Computed values

VASP (PBEsol, Makov-Payne) predicts that Al44Ga4N48 doped with selenium has a depth of the transition level between the +1 and −1 charge states of -0.101 eV and a defect correlation energy U of 0.314 eV.